Simulation summary

Tl2ZrBr6 in R-3, No. 148 by r²SCAN+rVV10 => volume of the unit cell (hexagonal axes, 27 atoms) 859.5 Å³, volume per atom 31.83 Å³
ScInGa2Se6 in R3, No. 146 by PBEsol => volume of the unit cell (hexagonal axes) 688.2 Å³, number of formula units Z 3, volume per atom 22.94 Å³
La5CoIn in P4/mmm, No. 123 by r2SCAN => volume of the unit cell (7 atoms) 213.1 Å³, volume per atom 30.44 Å³
Rb3SbF6 in R3 by PBEsol => volume of the unit cell (hexagonal axes) 625.9 Å³, number of atoms in the cell 30
Na3BeAlSi2O8 in P21212, No. 18 by r2SCAN => volume of the unit cell 357.6 Å³, number of formula units Z 2, volume per atom 11.92 Å³
CaMgZnAl in F-43m, No. 216 by LDA => volume of the unit cell 315.8 Å³, number of atoms in the cell 16
Cu3Ni2 in P-3m1, No. 164 by r2SCAN => volume of the unit cell (Z = 1) 62.01 Å³
ZrRuIrGa in F-43m, No. 216 by r2SCAN => volume of the unit cell (16 atoms) 248.3 Å³
YNb2B6 in P6/mmm, No. 191 by optB86b-vdW => volume of the unit cell 89.63 Å³, number of atoms in the cell 9
HfPdGeSi in Pmn21, No. 31 by HISS => volume of the unit cell 137.7 Å³, number of formula units Z 2
Ta2AuCu in Pmmm, No. 47 by WC => volume of the unit cell 63.76 Å³, number of formula units Z 1
Ca2Pd3Ga in R-3m, No. 166 by WC => volume of the unit cell (hexagonal axes) 330.8 Å³, number of atoms in the cell 18, volume per atom 18.38 Å³
BaCaSn2O6 in Amm2, No. 38 by SevenNet-l3i5 (machine-learned potential) => volume of the unit cell 283.6 Å³, number of atoms in the cell 20, volume per atom 14.18 Å³
Rb2BaCa2HfO6 in C2/m, No. 12 by HSEsol => volume of the unit cell 377.0 Å³, number of formula units Z 2, volume per atom 15.71 Å³
Ni3Ga2Al in P4/mmm, No. 123 by r²SCAN+rVV10 => volume of the unit cell (Z = 1) 70.47 Å³
TmMn6Ga2Sn4 in P6/mmm, No. 191 by PBE => volume of the unit cell (13 atoms) 218.5 Å³, volume per atom 16.81 Å³
AgCdVO4 in Cmcm, No. 63 by r²SCAN+rVV10 => volume of the unit cell (Z = 4) 372.7 Å³, volume per atom 13.31 Å³
MgAuGe in F-43m, No. 216 by r2SCAN => volume of the unit cell 237.4 Å³, number of atoms in the cell 12
FeIr2Rh in I-4m2, No. 119 by HSE06 => volume of the unit cell (Z = 2) 109.1 Å³
HfPdAl2 in P4/mmm, No. 123 by HISS => volume of the unit cell (4 atoms) 66.02 Å³, volume per atom 16.50 Å³
CdCoAl4 in Pmma, No. 51 by PBE => volume of the unit cell (12 atoms) 199.5 Å³
GeSi4C5 in R3m, No. 160 by r²SCAN+D3(BJ) => volume of the unit cell (hexagonal axes) 316.2 Å³, number of formula units Z 3
PbSnSSe in P4/mmm by rev-vdW-DF2 => volume of the unit cell 112.9 Å³, number of formula units Z 1, volume per atom 28.22 Å³
Hf3NbO8 in P2/m, No. 10 by r2SCAN => volume of the unit cell 148.9 Å³, number of formula units Z 1